{"compound": "CsMnCr2O8", "space_group": "P-1", "method": "HSE06", "computed minimum direct energy gap [eV]": 2.81}